Calculated properties

Compound	Symmetry	Method	Mean electronic relative permittivity	Long-wavelength refractive index (mean over directions)	Birefringence (extraordinary less ordinary index)
V₂SnSrO₈	#164	LDA+U	3.674	1.917	-0.062